DFT results

| formula | space group | theory | volume of the unit cell (hexagonal axes) [Å³] | number of atoms in the cell |
|---|---|---|---|---|
| Mg3Nb2O8 | R-3m, #166 | r2SCAN meta-GGA | 466.1 | 39 |